At the r²SCAN level, La₄YSc₃Se₈ (R3̄m) shows a convex hull distance ΔE_hull of 37 meV/atom, a cohesive energy Ec of 5.29 eV atom⁻¹, a density of states at the Fermi level of 0.54 per eV per atom, an unenhanced Sommerfeld coefficient γ of 20.5 mJ/(mol K²) and a D_calc of 5.93 g/cm^3. According to PBEsol+DMFT, Zr₃Mo₂ (R3̄m) has a Sommerfeld constant of 13.145 mJ/(mol K²). According to PBEsol+DMFT, TaNiCu4 (F-43m) has a Sommerfeld constant of 11.568 mJ/(mol K²). At the r²SCAN level, TaNbRu₂ (P4/mmm) shows a convex hull distance ΔE_hull of 43 meV/atom, a cohesive energy Ec of 7.07 eV atom⁻¹, a density of states at the Fermi level of 0.82 per eV per atom, an unenhanced Sommerfeld coefficient γ of 7.72 mJ/(mol K²), a D_calc of 12.46 g/cm^3 and a formation energy with SOC of -0.335 eV atom⁻¹.